First-principles data

r2SCAN+U+rVV10 gives KMn5Cl12 (space group P21/m) a calculated whole band gap of the insulating spin of 4.72 eV.
r2SCAN+U predicts that Ce$_{4}$AmO$_{9}$ (space group Imm2) has a calculated whole band gap of the insulating spin of 2.68 eV.